Computed values

When ordered MgTe0.5S0.5 (P3m1) is calculated with r²SCAN+rVV10, the electrons per atom (filled shells, Te 5s) is 1.8, the band centre from the valence band top (filled shells, Te 5s) is -10.22 eV, the electrons per atom (filled shells, Te 5p) is 5.4, the band centre from the valence band top (filled shells, Te 5p) is -1.68 eV, the electrons per atom (filled shells, S 3p) is 5.4 and the band centre from the valence band top (filled shells, S 3p) is -2.84 eV.